tetragonal CoGaAl in I4/mmm was studied in r2SCAN meta-GGA, where its E_f equals -0.18 eV/atom.
Within HSE06 hybrid DFT, trigonal ordered Hf0.5Zr1.5PbAs in P-3m1 (P-3m1 ordering, 0% unlike pairs) (remark: doubtful: it includes the strain energy of another functional's geometry) is found to have an E_f of -0.75 eV/atom.
orthorhombic Hf6MoFe5 in Cmmm was studied in r2SCAN meta-GGA, where its E_f equals -0.07 eV/atom.
Within rVV10, Ge2H6O2S in Cmcm is found to have an E_f of -0.17 eV/atom.